Simulation summary

DFT (r2SCAN) run on trigonal LaAgCdP2 [P3m1] finished: volume of the unit cell = 112.7 Å³, number of atoms in the cell = 5
PET-OMat-S (machine-learned potential) run on monoclinic Fe2Pt5Ni3 [C2/m] finished: unit cell volume (Z = 2) = 264.1 Å³
DFT (r2SCAN) run on rhombohedral BaCoC2O6 [R-3m] finished: cell volume (hexagonal axes) = 365.0 Å³, number of formula units Z = 3
MACE-MPA-0 (machine-learned potential) run on rhombohedral Hf2Zr2C3O [R-3m] finished: cell volume (hexagonal axes) = 303.4 Å³, number of formula units Z = 3
DFT (PBEsol) run on monoclinic V3Hf2Ta3C8 [Pm] finished: cell volume (Z = 1) = 169.5 Å³
DFT (r2SCAN) run on tetragonal ScPt2Zn [I4/mmm] finished: unit cell volume (8 atoms) = 125.0 Å³
r2SCAN+D4 run on antifluorite Rb2S finished: unit cell volume (12 atoms) = 464.5 Å³
SG4 run on D022 NbAl3 [I4/mmm] finished: conventional cell volume (8 atoms) = 125.2 Å³